| Crystal | Symmetry | Theory | Result |
|---|---|---|---|
| C₁₆H₁₂Cl₂CoN₈ | P1̄, triclinic | r²SCAN+rVV10 | electron m* at 16° relative to [111] 4.1 m_0; electron m* at 10° relative to [11̄1] 6.5 m_0; electron m* at 15° relative to [101̄] 24 m_0 |
| RbAgO2 | Cmcm | DFT (LDA) | formation enthalpy -0.9 eV/atom |